NaHg$_{2}$O$_{2}$Br [P6$_{2}$22, no. 180] | DFT-r2SCAN | ΔE$_{f}$: -0.91 eV atom⁻¹
Hf$_{2}$NbAu [P4/mmm, no. 123] | DFT-r2SCAN | ε$_{1}$ at 633 nm: -2.9 | optical dielectric constant (imaginary part, 633 nm): 19
BaSrRu2Rh4In8 [P2/m] | DFT-PBEsol | θ$_{D}$ from the mean sound velocity: 268.7 K
Hf2NbMn [P4/mmm] | DFT-r2SCAN | resistivity × MFP, worst axis: 26.9 ×10⁻¹⁶ Ω m²